With r2SCAN with HSE06 band edges, we obtain for N_O in MgSiO3 orthopyroxene (8c site at fractional coordinates (0.17, 0.2, 0.72), growth optimized for forming this defect) (remark: further charges may be stable) a formation energy with Fermi level in mid gap of 1.70 eV.